Formula  Symmetry  Method  Result
Ba2 S1 Te1  R3m  HSE06 hybrid DFT  cell volume (hexagonal axes) 454.4 Å³; number of formula units Z 3
Bi1 K1 Mg2 Rb1 Sb1  Imm2  r2SCAN meta-GGA  volume of the unit cell 816.1 Å³; number of atoms in the cell 24; volume per atom 34.01 Å³
Pd7 Sb1  Fm3̄m  SOGGA  conventional cell volume (32 atoms) 478.6 Å³
Mo1 O6 Sb1 Sc1  P1̄  r2SCAN+rVV10  cell volume 256.0 Å³; number of formula units Z 2